First-principles data

1. BaAs3 (P21/c, no. 14): r2SCAN+D3(BJ)-ATM volume of the conventional unit cell 457.5 Å³, number of formula units Z 4